First-principles data

ErCu3O2(SeO3)2Cl francisite; r²SCAN; incompressibility 98 GPa
tetragonal MgY$_{3}$Al$_{2}$ (space group P4/mmm); HSE06; electronic density of states near the Fermi level (within about 0.2 eV) 0.434 states/eV per atom; polycrystalline shear modulus in the Voigt-Reuss-Hill approximation 40.57 GPa; Hill Young's modulus E$_{H}$ 98.77 GPa; elastic stiffness c11 84.71 GPa; elastic stiffness c12 42.59 GPa; elastic stiffness c13 46.47 GPa
orthorhombic BaYCuSe$_{3}$ (space group Cmcm), yttrium-on-copper antisite defect (YCu), in the growth that favours it most; r2SCAN+rVV10 with HSE06 band edges (remark: further charges may be stable); defect formation energy with E$_{F}$ halfway between the VBM and CBM 2.62 eV
monoclinic CsCOF$_{3}$ (space group P2$_{1}$/c); r²SCAN; Bader partial charge averaged over Cs sites 0.94 e; Bader partial charge averaged over C sites 2.44 e; Bader partial charge averaged over O sites -1.35 e; Bader partial charge averaged over F sites -0.68 e
orthorhombic Hf$_{2}$Mo (space group Cmcm), on the lattice of Ta2Mo; PBEsol; wavenumber of the lowest-lying optical phonon at the Brillouin zone centre (negative if imaginary) 78.73 cm^-1
tetragonal Sc$_{6}$ZrIn (space group P4/mmm); r²SCAN; Sc 3d PDOS at E$_{F}$ (states/eV/Sc atom) 0.82; Zr 4d PDOS at E$_{F}$ (states/eV/Zr atom) 1.04; In 5s PDOS at E$_{F}$ (states/eV/In atom) 0.008; In 5p PDOS at E$_{F}$ (states/eV/In atom) 0.14
ε-Ag$_{3}$Sn (space group Pmmn); r²SCAN (remark: metallic, and in good metals electrons carry most of the heat); electronic part of the thermal conductivity at 300 K derived from the electrical resistivity via the W–F law 76 W/m-K; B/G 3.40; longitudinal speed of sound 3.57 km/s; v$_{t}$ 1.64 km/s; v$_{m}$ 1.85 km/s; Debye temperature 207 K; amorphous limit of the lattice thermal conductivity 0.54 W/m-K
orthorhombic Ti$_{2}$Pd$_{8}$As (space group Immm); r²SCAN; Ti 3d PDOS at E$_{F}$ (states/eV/Ti atom) 0.66; Pd 4d PDOS at E$_{F}$ (states/eV/Pd atom) 0.14; As 4s PDOS at E$_{F}$ (states/eV/As atom) 0.025; As 4p PDOS at E$_{F}$ (states/eV/As atom) 0.16
monoclinic CsLiCl$_{2}$ (space group C2/c); r2SCAN+rVV10; per-atom electron population of the occupied Cs(5p) states 6.0; VBM-referenced center of mass of the occupied Cs 5p partial DOS -5.92 eV; per-atom electron population of the occupied Cl(3p) states 5.8; VBM-referenced center of mass of the occupied Cl 3p partial DOS -0.72 eV
tetragonal Hf$_{2}$Pd$_{3}$Pt (space group P4mm); r²SCAN; free-carrier plasma energy without interband screening 4.48 eV; lowest of the three principal unscreened plasma energies 3.67 eV; energy of the lowest-lying plasmon 10.99 eV; solar absorptance at zero transmittance 51 %; luminous transmittance T$_{lum}$ for a 10 nm thin film 40 %; width of the hyperbolic frequency range 0.00 eV
monoclinic SrTeO$_{3}$·H$_{2}$O (space group P2$_{1}$/c); r2SCAN+rVV10; calculated monolayer band gap 4.63 eV; calculated monolayer band gap with spin-orbit coupling 4.61 eV
monoclinic InAl$_{3}$N$_{4}$ (space group Pm), +2% biaxial strain in the (010) plane; mBJ; calculated lowest direct band-gap energy E$_{dir}$ 2.750 eV
trigonal Ge$_{2}$Sb$_{2}$Se$_{5}$ (space group P-3m1); r2SCAN+SOC (remark: The undoped crystal's own electrons and holes change the coefficient by 10 μV/K or more up to 10¹⁸ per cm³ at 600 K and up to 10¹⁹ at 900 K, and the second set's often at heavier doping and lower temperature too. Those values hang on the gap, and on giving electrons and holes the same relaxation time. r2SCAN usually makes a gap too narrow. HSE06 gives these bands a gap of 0.38 eV); intrinsic electron or hole concentration at 300 K 1.5e+16 cm⁻³; intrinsic electron or hole concentration at 600 K 9.6e+17 cm⁻³; intrinsic electron or hole concentration at 900 K 7e+18 cm⁻³
orthorhombic Lu$_{3}$CoC$_{4}$ (space group Immm); r²SCAN; net spin moment 0.00 Bohr magnetons per atom
orthorhombic LuY$_{7}$O$_{12}$ (space group I2$_{1}$2$_{1}$2$_{1}$); HSE06; calculated minimum direct energy gap 5.64 eV; calculated E$_{gap}$ with SO coupling 5.59 eV; calculated min. direct gap (incl. SOC) 5.62 eV
monoclinic CuNi$_{2}$PtO$_{5}$ (space group Cm); r2SCAN+U; crystal density 7.95 g/cm^3; E$_{compound}$ − E$_{competing}$ phases 50 meV per atom; total DOS at the Fermi energy 0.21 per eV per atom